At the r²SCAN level, Lu5Ir4Ge10 in P4/mbm shows a modulus of rigidity of 56 GPa and an E of 147 GPa. At the r²SCAN level, Zr3CoNiPtAl3 in P-6 shows a modulus of rigidity of 72.8 GPa, an E of 188 GPa, a Poisson coefficient of 0.29, a volumetric mass density of 7.51 g/cm^3, an inverse volume compressibility of 152 GPa and an A^U of 1.0. At the r²SCAN level, Cs3(B12H12)Br in R-3m shows a modulus of rigidity of 9.4 GPa, an E of 23.3 GPa, a Poisson coefficient of 0.24, a volumetric mass density of 2.74 g/cm^3, an inverse volume compressibility of 14.8 GPa and an A^U of 0.15. At the r²SCAN level, Cr2AlB6 in P6/mmm shows a modulus of rigidity of 186 GPa, an E of 441 GPa, a Poisson coefficient of 0.19, a volumetric mass density of 4.58 g/cm^3, an inverse volume compressibility of 230 GPa and an A^U of 0.44. At the r²SCAN level, HfZr3Se6 in C2/m shows a modulus of rigidity of 42 GPa and an E of 106 GPa. At the r²SCAN level, Ti4CuN2 in Cmcm shows a modulus of rigidity of 122 GPa, an E of 305 GPa, a Poisson coefficient of 0.25, a volumetric mass density of 5.60 g/cm^3, an inverse volume compressibility of 205 GPa and an A^U of 0.14. According to r²SCAN, Cu2F5 in C2/c has a modulus of rigidity of 37.6 GPa, an E of 95.7 GPa, a Poisson coefficient of 0.27, a volumetric mass density of 4.76 g/cm^3, an inverse volume compressibility of 67.5 GPa and an A^U of 1.4. At the r2SCAN+U level, Mg4Mo3O12 in Pnma shows a modulus of rigidity of 52.5 GPa, an E of 134 GPa, a Poisson coefficient of 0.28, a volumetric mass density of 4.12 g/cm^3, an inverse volume compressibility of 98.0 GPa and an A^U of 0.23. According to r²SCAN, HfNb2 in Fd-3m has a modulus of rigidity of 26.2 GPa, an E of 74.3 GPa, a Poisson coefficient of 0.42, a volumetric mass density of 10.2 g/cm^3, an inverse volume compressibility of 151 GPa and an A^U of 0.00. According to r²SCAN, MnFeGa in Pnma has a modulus of rigidity of 70.0 GPa, an E of 177 GPa, a Poisson coefficient of 0.26, a volumetric mass density of 7.57 g/cm^3, an inverse volume compressibility of 125 GPa and an A^U of 0.63. At the r2SCAN+rVV10 level, ordered Sn0.4Ge0.6Te in R3m shows a modulus of rigidity of 20 GPa and an E of 50 GPa. According to r²SCAN, BaIr2Ga5 in Immm has a modulus of rigidity of 34.9 GPa, an E of 83.5 GPa, a Poisson coefficient of 0.20, a volumetric mass density of 8.78 g/cm^3, an inverse volume compressibility of 41.7 GPa and an A^U of 0.85. At the r2SCAN+U level, 8H hexagonal perovskite Ba2CrTaO6 shows a modulus of rigidity of 94.4 GPa, an E of 235 GPa, a Poisson coefficient of 0.24, a volumetric mass density of 7.43 g/cm^3, an inverse volume compressibility of 153 GPa and an A^U of 0.01. At the r²SCAN level, Pr2MoB2O9 in P-1 shows a modulus of rigidity of 41.0 GPa, an E of 106 GPa, a Poisson coefficient of 0.30, a volumetric mass density of 4.99 g/cm^3, an inverse volume compressibility of 84.2 GPa and an A^U of 1.2. At the r²SCAN level, Mg3Zr2Cu4 in P-3m1 shows a modulus of rigidity of 47.9 GPa, an E of 123 GPa, a Poisson coefficient of 0.28, a volumetric mass density of 5.65 g/cm^3, an inverse volume compressibility of 94.3 GPa and an A^U of 0.67. At the r2SCAN+rVV10 level, Mg2OsH4 in Cmcm shows a modulus of rigidity of 50 GPa and an E of 122 GPa. At the r²SCAN level, YCu3O4 in Pm-3n shows a modulus of rigidity of 52.2 GPa, an E of 143 GPa, a Poisson coefficient of 0.37, a volumetric mass density of 6.51 g/cm^3, an inverse volume compressibility of 178 GPa and an A^U of 0.96. At the r²SCAN level, BaCa4Pd5 in P4/mmm shows a modulus of rigidity of 21.7 GPa, an E of 57.6 GPa, a Poisson coefficient of 0.33, a volumetric mass density of 6.04 g/cm^3, an inverse volume compressibility of 55.8 GPa and an A^U of 0.04. At the r²SCAN level, HfTaN2 in Pbcm shows a modulus of rigidity of 185 GPa and an E of 464 GPa. At the r²SCAN level, MnRhPtAl in I-4m2 shows a modulus of rigidity of 85.4 GPa, an E of 224 GPa, a Poisson coefficient of 0.31, a volumetric mass density of 11.2 g/cm^3, an inverse volume compressibility of 198 GPa and an A^U of 0.80. According to r²SCAN, ScPd2In3 in Pmc21 has a modulus of rigidity of 29.0 GPa, an E of 79.2 GPa, a Poisson coefficient of 0.36, a volumetric mass density of 8.36 g/cm^3, an inverse volume compressibility of 97.2 GPa and an A^U of 1.3. At the r²SCAN level, ScTaAl2 in P4/mmm shows a modulus of rigidity of 77.2 GPa, an E of 190 GPa, a Poisson coefficient of 0.23, a volumetric mass density of 6.55 g/cm^3, an inverse volume compressibility of 117 GPa and an A^U of 0.82. At the r2SCAN+U level, cubic potassium trifluoromanganate shows a modulus of rigidity of 31.5 GPa, an E of 82.1 GPa, a Poisson coefficient of 0.30, a volumetric mass density of 3.39 g/cm^3, an inverse volume compressibility of 69.2 GPa and an A^U of 0.42. As measured, it has a shear modulus of 30.96 GPa (cubic perovskite, 298 K, Hill average of single-crystal elastic constants, ultrasonic pulse), a Poisson's ratio of 0.294 (perovskite, single crystal, 298 K, Hill average of single-crystal constants, ultrasonic pulse), a density of 3.395 g/cm³ (perovskite, pycnometry) and a bulk modulus of 64.89 GPa (perovskite, single crystal, 298 K, adiabatic, ultrasonic pulse). According to r2SCAN+rVV10, ordered Ba0.75Ca0.25S in Cmmm has a modulus of rigidity of 28.7 GPa, an E of 72.0 GPa, a Poisson coefficient of 0.26, a volumetric mass density of 3.99 g/cm^3, an inverse volume compressibility of 49.4 GPa and an A^U of 0.77.